DFT-r2SCAN gives Ba2CaAu4Ga3 (No. 115) an electrons per atom (filled shells, Ba 5p) of 6.0, a band centre from the Fermi level (filled shells, Ba 5p) of -13.78 eV, an electrons per atom (filled shells, Au 5d) of 9.7, a band centre from the Fermi level (filled shells, Au 5d) of -4.82 eV, an electrons per atom (filled shells, Ga 4s) of 1.6 and a band centre from the Fermi level (filled shells, Ga 4s) of -6.07 eV.
r2SCAN+rVV10 predicts that C19H10AuClF4NPS (No. 2) has an electrons per atom (filled shells, C 2p) of 2.7, a band centre from the valence band top (filled shells, C 2p) of -4.60 eV, an electrons per atom (filled shells, P 3p) of 2.7, a band centre from the valence band top (filled shells, P 3p) of -4.40 eV, an electrons per atom (filled shells, S 3p) of 3.8 and a band centre from the valence band top (filled shells, S 3p) of -3.59 eV.
DFT-r2SCAN predicts that Mg2PdSi2 (No. 12) has an electrons per atom (filled shells, Pd 4d) of 9.4, a band centre from the Fermi level (filled shells, Pd 4d) of -4.38 eV, an electrons per atom (filled shells, Si 3p) of 3.5 and a band centre from the Fermi level (filled shells, Si 3p) of -3.53 eV.
r2SCAN+U gives BaLaMnSnO6 (No. 8) an electrons per atom (filled shells, Ba 5p) of 5.9, a band centre from the valence band top (filled shells, Ba 5p) of -11.05 eV, an electrons per atom (filled shells, La 5d) of 1.2, a band centre from the valence band top (filled shells, La 5d) of -3.40 eV, an electrons per atom (filled shells, La 4f) of 0.2 and a band centre from the valence band top (filled shells, La 4f) of -2.67 eV.
DFT-r2SCAN predicts that Hf4AlSnC2 (P-6m2) has an electrons per atom (filled shells, Sn 5p) of 2.8, a band centre from the Fermi level (filled shells, Sn 5p) of -3.44 eV, an electrons per atom (filled shells, C 2p) of 3.3 and a band centre from the Fermi level (filled shells, C 2p) of -3.74 eV.
r2SCAN+U+rVV10 gives Tl2MnBr5 (No. 8) an electrons per atom (filled shells, Tl 6s) of 2.0, a band centre from the valence band top (filled shells, Tl 6s) of -3.77 eV, an electrons per atom (filled shells, Tl 6p) of 0.8, an electrons per atom (filled shells, Mn 3d) of 5.2, a band centre from the valence band top (filled shells, Mn 3d) of -3.77 eV and an electrons per atom (filled shells, Br 4p) of 5.4.
DFT-r2SCAN predicts that Pt2As (C2/m) has an electrons per atom (filled shells, Pt 5d) of 8.8, a band centre from the Fermi level (filled shells, Pt 5d) of -3.40 eV, an electrons per atom (filled shells, As 4s) of 1.7, a band centre from the Fermi level (filled shells, As 4s) of -11.75 eV, an electrons per atom (filled shells, As 4p) of 3.3 and a band centre from the Fermi level (filled shells, As 4p) of -4.84 eV.
r2SCAN+rVV10 gives C16H12N2O5Zn (No. 4) an electrons per atom (filled shells, N 2p) of 3.6, a band centre from the valence band top (filled shells, N 2p) of -4.50 eV, an electrons per atom (filled shells, H 1s) of 0.6, a band centre from the valence band top (filled shells, H 1s) of -5.92 eV, an electrons per atom (filled shells, Zn 3d) of 10 and a band centre from the valence band top (filled shells, Zn 3d) of -3.99 eV.